{"formula": "tetragonal Hg3SnSe4", "sg": "#121", "xc": "r2SCAN", "volume of the unit cell [Å³]": 504.8, "number of formula units Z": 2}
{"formula": "hexagonal Sn2GaHf4N2", "sg": "#187", "xc": "r2SCAN", "conventional cell volume [Å³]": 154.4, "number of atoms in the cell": 9}
{"formula": "orthorhombic Ti2GeO6", "sg": "#21", "xc": "r2SCAN", "volume of the conventional unit cell (18 atoms) [Å³]": 338.7}
{"formula": "cubic BiInAg", "sg": "#216", "xc": "PBEsol", "unit cell volume [Å³]": 312.9, "number of atoms in the cell": 12, "volume per atom [Å³]": 26.07}
{"formula": "VAu3", "sg": "P63/mmc", "xc": "PBEsol", "remark": "not the ground state", "volume of the conventional unit cell [Å³]": 131.2, "number of atoms in the cell": 8}
{"formula": "Ti6Co5Ir", "sg": "Immm", "xc": "r2SCAN", "unit cell volume [Å³]": 327.6, "number of atoms in the cell": 24}
{"formula": "tetragonal TiAu2Si", "sg": "#129", "xc": "r2SCAN", "unit cell volume (Z = 2) [Å³]": 133.8}
{"formula": "tetragonal Pb2Al4CoGd2", "sg": "#139", "xc": "MACE-MPA-0 (machine-learned potential)", "unit cell volume (Z = 2) [Å³]": 384.4, "volume per atom [Å³]": 21.35}